Computed values

We ran DEVSIM and ngspice, from AMSET on r2SCAN's bands on SnSe2 [Fd-3m] (level: amset, length: 16, thickness: 5, oxide: 1, gates: 2, supply: 0.7, off: -8) (remark: with a gap too narrow to bar tunnelling) and found that its ring-oscillator gate delay t<sub>pd</sub> is 11.1 ps and its energy dissipated per ring stage in one oscillation period is 3.91 fJ.